First-principles data

We ran r2SCAN on Cs3Cr2O8H (#15) and found that its mean Bader basin volume V_Bader of Cs is 34.8 Å^3, its mean Bader basin volume V_Bader of Cr is 7.3 Å^3, its mean Bader basin volume V_Bader of O is 18.2 Å^3 and its mean Bader basin volume V_Bader of H is 1.2 Å^3.

When the 189Os Mössbauer spectrum of OsCl2F3 (#2) is calculated with r2SCAN+rVV10, the δ(Os) relative to the ¹⁸⁹Ir source is 0.21 mm/s.

We ran AK13 on In2GaAlAs4 (#160) and found that its calculated bandgap energy is 0.86 eV.

We ran GW (G₀W₀@HSE06) on BaYCuCoO5 (#99) and found that its quasiparticle renormalization factor Z at the VBM is 0.77 and its quasi-particle pole strength at the conduction band bottom is 0.74.